Calculated properties

At the HSE06 level, GeMgO₆Y₂ [R-3] shows a volume of the unit cell (hexagonal axes) of 328.0 Å³ and a number of formula units Z of 3.